SmMn6Ge6 [P6/mmm, No. 191] | r2SCAN | largest spin moment within a sphere without 4f moments 2.48 μB | best other order less best altermagnet -147 meV per magnetic atom
PrCoSi [P4/nmm, No. 129] | r2SCAN | largest spin moment within a sphere without 4f moments 0.85 μB